ZrCoGe2 [Pbam] by r2SCAN meta-GGA -> bulk modulus 143 GPa
antiperovskite Lu3InN [Pm-3m] by r2SCAN meta-GGA -> bulk modulus 104 GPa
Cu₂HgGeTe₂S₂ [Fmm2] by r2SCAN meta-GGA -> bulk modulus 58 GPa
Sc₅RuIr₄ [P4/mmm] by r2SCAN meta-GGA -> bulk modulus 176 GPa
LaMoO5 [P21/c] by r2SCAN meta-GGA -> bulk modulus 47 GPa
La₅RuSi₂ [Pbam] by r2SCAN meta-GGA -> bulk modulus 53 GPa
ScMgRh4Al2 [P4/mmm] by r2SCAN meta-GGA -> bulk modulus 176 GPa
C₇H₇CoNO₆ [C2/c] by r²SCAN+rVV10 -> bulk modulus 37 GPa
Nb₃W₃Mo₃MnFe₂ [Imm2] by SevenNet-0 (machine-learned potential) -> bulk modulus 229 GPa
PbGe₃ [R-3m] by MACE-MPA-0 (machine-learned potential) -> bulk modulus 47 GPa
Mg₂FeTa₂O₈ [C2/c] by r²SCAN+U -> bulk modulus 146 GPa
Hg₂Cd₂GeS₆ [Cc] by r²SCAN+rVV10 -> bulk modulus 44 GPa
Y4MgIr [F-43m] by r2SCAN meta-GGA -> bulk modulus 58 GPa
ordered CdS₀.₈Se₀.₂ [Cm] by PET-OMat-S (machine-learned potential) -> bulk modulus 51 GPa
K₆Bi₂O [C2/m] by r²SCAN+rVV10 -> bulk modulus 13 GPa
Dy₂O₂(CN₂) [P-3m1] by r2SCAN meta-GGA -> bulk modulus 135 GPa
Na₃CuO₂ [Ibam] by r2SCAN meta-GGA -> bulk modulus 57 GPa
La₂Ni₂Au [Cmmm] by r2SCAN meta-GGA -> bulk modulus 79 GPa
BaNi₄As₃ [P4/mmm] by r2SCAN meta-GGA -> bulk modulus 93 GPa
Ta₄Nb₂Mo [P-1] by r2SCAN meta-GGA -> bulk modulus 202 GPa
hexagonal CdSe by Stillinger-Weber (force field) -> bulk modulus 54 GPa [experiment: bulk modulus = 53 GPa]
Ti₄Pd₁₅Au [P4/mmm] by r2SCAN meta-GGA -> bulk modulus 189 GPa
double perovskite Sr₂YTaO₆ by r2SCAN meta-GGA -> bulk modulus 150 GPa
SrPaCl₆ [R-3] by r²SCAN+rVV10 -> bulk modulus 18 GPa